DFT results

TaNbW2 (Imm2) by PBEsol+DMFT -> Sommerfeld coefficient γ 5.776 mJ/(mol K²)
Sr2Pt3AuAl4 (P-4m2) by r²SCAN -> energy above hull (E_hull) 45 meV per atom, energy of cohesion 4.80 eV atom⁻¹, D(E_F) 0.50 per eV per atom, band value of the electronic specific heat coefficient 11.7 mJ/(mol K²), D_calc 8.79 g cm⁻³, DFT+SOC formation energy -0.951 eV atom⁻¹
LaMgAl4 (P6/mmm) by r²SCAN -> energy above hull (E_hull) 2 meV per atom, energy of cohesion 3.66 eV atom⁻¹, D(E_F) 0.39 per eV per atom, band value of the electronic specific heat coefficient 5.46 mJ/(mol K²), D_calc 3.52 g cm⁻³
LaPt2Si3 (I4/mmm) by r²SCAN -> energy above hull (E_hull) 95 meV per atom, energy of cohesion 5.79 eV atom⁻¹, D(E_F) 0.58 per eV per atom, band value of the electronic specific heat coefficient 8.16 mJ/(mol K²), D_calc 9.24 g cm⁻³, DFT+SOC formation energy -0.898 eV atom⁻¹
ZrTi2NiPd3As4 (Pm) by r²SCAN -> energy above hull (E_hull) 35 meV per atom, energy of cohesion 4.73 eV atom⁻¹, D(E_F) 0.17 per eV per atom, band value of the electronic specific heat coefficient 4.4 mJ/(mol K²), D_calc 7.85 g cm⁻³
amorphous Si83N17 at 2.543 g/cm³ by r2SCAN+rVV10 (remark: a learned potential made the glass) -> vibrational entropy at 300 K 2.14 k_B per atom, E_ZPE 72.6 meV per atom
K4Ag3F10 (I4/mmm) by r²SCAN -> energy above hull (E_hull) 13 meV per atom, energy of cohesion 3.36 eV atom⁻¹, D(E_F) 0.24 per eV per atom, band value of the electronic specific heat coefficient 9.5 mJ/(mol K²), D_calc 3.93 g cm⁻³
V6Si5 (Ibam) by r²SCAN -> vibrational entropy at 50 K 6 J/(mol K), vibrational entropy at 100 K 40 J/(mol K), vibrational entropy at 200 K 139 J/(mol K), vibrational entropy at 298 K 223 J/(mol K), vibrational entropy at 600 K 398 J/(mol K), vibrational entropy at 1000 K 535 J/(mol K)
YFeGe2(11-20) surface (R-3m), film 6.0 angstroms in thickness by PBEsol+DMFT (remark: not the ground state) -> Sommerfeld coefficient γ 37.076 mJ/(mol K²)
Li4SrN2 (I41/amd) by r²SCAN -> C_v(50 K) 15.4 J/(mol K), C_v(100 K) 47.6 J/(mol K), C_v(200 K) 104.3 J/(mol K), C_v(298 K) 133.7 J/(mol K), C_v(600 K) 162.4 J/(mol K), C_v(1000 K) 170.1 J/(mol K)
Sc5TiAl3 (P6_3/mcm) by r²SCAN -> energy above hull (E_hull) 18 meV per atom, energy of cohesion 4.31 eV atom⁻¹, D(E_F) 0.85 per eV per atom, band value of the electronic specific heat coefficient 18.00 mJ/(mol K²), D_calc 3.17 g cm⁻³
AtCl3 (Cmc2_1) by r2SCAN+rVV10 -> C_v(50 K) 47.2 J/(mol K), C_v(100 K) 72.4 J/(mol K), C_v(200 K) 90.0 J/(mol K), C_v(298 K) 94.8 J/(mol K), C_v(600 K) 98.4 J/(mol K), C_v(1000 K) 99.2 J/(mol K)
La8InGa2 (Immm) by r²SCAN -> energy above hull (E_hull) 75 meV per atom, energy of cohesion 3.93 eV atom⁻¹, D(E_F) 0.97 per eV per atom, band value of the electronic specific heat coefficient 25.1 mJ/(mol K²), D_calc 6.59 g cm⁻³
Sc4InGaC2 (P-6m2) by r²SCAN -> energy above hull (E_hull) 52 meV per atom, energy of cohesion 5.23 eV atom⁻¹, D(E_F) 0.37 per eV per atom, band value of the electronic specific heat coefficient 6.96 mJ/(mol K²), D_calc 4.51 g cm⁻³
Li2AgMnBr6 (P1) by r2SCAN+U+rVV10 -> energy above hull (E_hull) 34 meV per atom, D(E_F) 0.19 per eV per atom, band value of the electronic specific heat coefficient 4.5 mJ/(mol K²), D_calc 4.50 g cm⁻³
Cu2VO3(AsO4) (Cm) by harmonic phonons (r2SCAN+U, with PBEsol+U's Born charges) -> upper limit over lower limit of the lowest-frequency gap in the r2SCAN+U phonon spectrum (set to 1 without a gap) 1.03, vibrational zero-point energy at the r2SCAN+U level 71.5 meV per atom, vibrational contribution to the entropy at T = 298 K from r2SCAN with a Hubbard U correction 238 J/(mol K), harmonic lattice specific heat at T = 298 K at the r²SCAN+U level 202 J/(mol K)